crystal & symmetry & functional & electronic part of the specific heat [J/(mol K)] \\
\hline
LaRh3B2 & P6/mmm & r2SCAN meta-GGA & 1.8 \\